First-principles data

1. AlC₂Hf₃Ta₂ (No. 156): PET-OMat-S (machine-learned potential) V/N 16.3 Å3/atom
2. BeBr₅RbSn (No. 15): r²SCAN+rVV10 magnitude of the Be quadrupole coupling constant 0.052 MHz, maximum beryllium nuclear quadrupole resonance (NQR) frequency 0.026 MHz, main component V_zz of the EFG tensor at Sn -10.9 ×10²¹ V/m², (V_xx − V_yy)/V_zz at the Sn site 0.28
3. Tl5SbS4Cl2 (Amm2), 121Sb Mössbauer spectrum: r²SCAN+rVV10 isomer shift (IS) at the Sb site relative to InSb 2.40 mm/s, Sb quadrupole coupling constant 1.10 mm/s, main component V_zz of the EFG tensor at Sb -2.51 ×10²¹ V/m², (V_xx − V_yy)/V_zz at the Sb site 0.36
4. MgV2F12 (R-3): r²SCAN+U+rVV10 interlayer sliding barrier 1.47 meV/Å², sliding energy barrier (higher value if there are two interlayer gaps) 1.47 meV/Å²
5. K3Zn2F7 (I4/mmm): r²SCAN energy above the ground-state hull 0.0 meV atom⁻¹, crystal binding energy relative to isolated atoms 3.83 eV atom⁻¹, ρ 3.66 g/cc
6. Ba4Mg3Al4O12 (I4/mmm): r²SCAN formation energy from the elements -2.87 eV atom⁻¹
7. Ge₂La₄N (No. 64): r²SCAN absorption cross section per unit volume of a small sphere in water from 400 to 700 nm 14 μm²/μm³, absorption cross section per unit volume of a small sphere in water from 700 to 1350 nm 6.0 μm²/μm³
8. β-B₃H₁₂Y: r²SCAN per-axis rms displacement of Y atoms from equilibrium at 298 K 0.093 Å, per-axis rms displacement of B atoms from equilibrium at 298 K 0.132 Å, per-axis rms displacement of H atoms from equilibrium at 298 K 0.195 Å